Ti10CuSb5 in I422 by r2SCAN → ΔEf -0.55 eV/atom
Mg2TiGeN4 in Pmn21 by r2SCAN → ΔEf -1.07 eV/atom
Ti3Ru4Sn in Pmmm by r2SCAN → ΔEf -0.70 eV/atom
Y2PtCu3Al4 in P-4m2, no. 115 by r2SCAN → ΔEf -0.63 eV/atom
SrGeWO6 in P312, no. 149 by r2SCAN → ΔEf -2.44 eV/atom
antimony triselenide in P21/m, no. 11 by r2SCAN+rVV10 → ΔEf -0.25 eV/atom [experiment: Sb2Se3 (Pnma): formation enthalpy -128.7 kJ/mol (298.15 K, weighted average of two determinations, calorimetry)]
La4CuAl3O12 in Im-3m, no. 229 by r2SCAN → ΔEf -3.24 eV/atom
ferrous metasilicate orthopyroxene by r2SCAN → ΔEf -2.31 eV/atom [experiment: formation enthalpy -2390.4 kJ/mol for Fe2Si2O6, or -2.4775 eV/atom (ferrosilite, 298 K)]